Computed values

- tetragonal WNi$_3$Zn$_2$ (space group No. 123): MACE-MPA-0 (machine-learned potential) unit-cell volume 74.86 Å³, number of atoms in the cell 6, volume per atom 12.48 Å³
- hexagonal Li$_2$Ca$_2$PAs (space group No. 187): MACE-MPA-0 (machine-learned potential) unit-cell volume 121.5 Å³, number of formula units Z 1
- hexagonal LaAg$_3$Al$_2$ (space group No. 191): PBEsol unit-cell volume 118.2 Å³, number of formula units Z 1
- triclinic Mg$_2$SiGeP$_3$Bi (space group No. 1): PBEsol unit-cell volume 189.0 Å³, number of atoms in the cell 8
- ScZrAg6 (space group Pmm2): r2SCAN unit-cell volume (Z = 1) 145.5 Å³
- orthorhombic TaCu$_2$ (space group No. 69): PBEsol (remark: doubtful: it relaxed to a cell whose proportions differ from the given one's by over 8%) unit-cell volume (12 atoms) 162.2 Å³
- tetragonal VMnC (space group No. 119): PBEsol unit-cell volume (Z = 4) 119.6 Å³
- hexagonal TiSnO$_4$ (space group No. 186): PBEsol unit-cell volume 318.8 Å³, number of atoms in the cell 12
- BaCa3Pd (space group Pm-3m): WC unit-cell volume 180.6 Å³, number of atoms in the cell 5
- trigonal HgGa$_2$S$_2$ (space group No. 164): r2SCAN+rVV10 unit-cell volume 114.7 Å³, number of atoms in the cell 5, volume per atom 22.94 Å³
- rutile FeF$_2$: r2SCANh unit-cell volume (Z = 2) 72.00 Å³
- monoclinic HfNb$_5$C$_5$ (space group No. 8): PBE unit-cell volume (Z = 2) 273.9 Å³